## monoclinic Ga3InMg6 (space group P21/m)
r2SCAN results
volume of the unit cell: 400.8 Å³
number of atoms in the cell: 20

## trigonal Ga3InP3Sb (space group P3m1)
HSE06 results
unit-cell volume (8 atoms): 190.0 Å³